Simulation summary

* Rb2HgF4 (I4/mmm, #139): DFT (r2SCAN) conventional cell volume 289.0 Å³, number of atoms in the cell 14, volume per atom 20.64 Å³
* KSb3O5 (P2_1/c, #14): DFT (r2SCAN) conventional cell volume 686.9 Å³, number of formula units Z 4
* Cu2MoO6 (Pbcn, #60): r2SCAN+rVV10 conventional cell volume (Z = 4) 360.7 Å³
* MgAg4Al2 (I4/mmm, #139): DFT (r2SCAN) conventional cell volume 252.1 Å³, number of atoms in the cell 14, volume per atom 18.01 Å³
* ε-HfH2: DFT (r2SCAN) conventional cell volume 51.35 Å³, number of formula units Z 2
* Li12Sr4La (P-6m2): DFT (r2SCAN) conventional cell volume 523.4 Å³, number of formula units Z 1
* KTlCu2Cl4 (I222, #23): PET-OMat-S (machine-learned potential) conventional cell volume (Z = 2) 459.3 Å³
* LiSrBiS3 (P2_1/m, #11): DFT (r2SCAN) conventional cell volume (12 atoms) 289.9 Å³
* Nb12WAl3 (Pmmm, #47): DFT (r2SCAN) conventional cell volume 279.7 Å³, number of atoms in the cell 16, volume per atom 17.48 Å³
* BaSnSeTe (Pmm2, #25): optB88-vdW conventional cell volume 149.2 Å³, number of atoms in the cell 4
* Hf3ZrC2S2 (P3m1): DFT (PBEsol) conventional cell volume 116.7 Å³, number of formula units Z 1, volume per atom 14.59 Å³
* MgBeZn2Te4 (P3m1): r2SCAN0 conventional cell volume (8 atoms) 224.1 Å³, volume per atom 28.01 Å³
* FeSc(AsO4)2 (I-4m2, #119): r2SCAN+U conventional cell volume 268.1 Å³, number of formula units Z 2
* Pt9Al2Ga (P-3m1, #164): mBEEF conventional cell volume 169.9 Å³, number of atoms in the cell 12
* NiVO(PO4) (C2/c, #15): r2SCAN+U conventional cell volume 348.8 Å³, number of formula units Z 4, volume per atom 10.90 Å³
* TiTaWGa (F-43m, #216): rSCAN conventional cell volume 258.7 Å³, number of atoms in the cell 16, volume per atom 16.17 Å³
* Pt2CuAl (P4/mmm, #123): DFT (r2SCAN) conventional cell volume (4 atoms) 55.00 Å³
* SrTa2P2O11 (Cm, #8): hybrid DFT (HSE06) conventional cell volume 446.3 Å³, number of atoms in the cell 32, volume per atom 13.95 Å³
* NiHPO4·3H2O (P1, #1): r2SCAN+U+rVV10 conventional cell volume 130.9 Å³, number of formula units Z 1, volume per atom 8.180 Å³
* Ge3SnO8 (C2/m): DFT (PBEsol) conventional cell volume 242.1 Å³, number of formula units Z 2
* In3As2Sb (P1, #1): DFT (r2SCAN) conventional cell volume (Z = 2) 368.1 Å³
* Sr4SSe3 (P4/mmm, #123): DFT (r2SCAN) conventional cell volume (8 atoms) 240.5 Å³, volume per atom 30.06 Å³
* BaSr3Se3Te (Pmmm, #47): MACE-MPA-0 (machine-learned potential) conventional cell volume 275.8 Å³, number of atoms in the cell 8, volume per atom 34.47 Å³
* BaIn2ZrSe6 (C2/m, #12): DFT (r2SCAN) conventional cell volume (Z = 2) 557.4 Å³
* CsBeVS3 (C222_1, #20): DFT (r2SCAN) conventional cell volume (24 atoms) 639.8 Å³
* ZnGePSb (I212121): DFT (PBEsol) conventional cell volume 377.6 Å³, number of atoms in the cell 16
* Hg3S2Se (R3, #146): DFT (PBEsol) conventional cell volume (hexagonal axes, Z = 6) 959.5 Å³
* CeRh2As2 (P4/nmm): DFT (r2SCAN) conventional cell volume (Z = 2) 182.5 Å³, volume per atom 18.25 Å³
* Cs3Nd(PO4)2 (P-3m1, #164): DFT (r2SCAN) conventional cell volume 259.0 Å³, number of atoms in the cell 14, volume per atom 18.50 Å³
* Lu3SbTe2 (P-3m1): vdW-DF-cx conventional cell volume (Z = 2) 322.8 Å³, volume per atom 26.90 Å³
* Sc8Ag3AuHg2Al2 (Cm, #8): hybrid DFT (HSE06) conventional cell volume 651.8 Å³, number of atoms in the cell 32
* Ga2S2Te (I4_1md, #109): PET-MAD-S 1.6 (machine-learned potential) conventional cell volume 517.4 Å³, number of atoms in the cell 20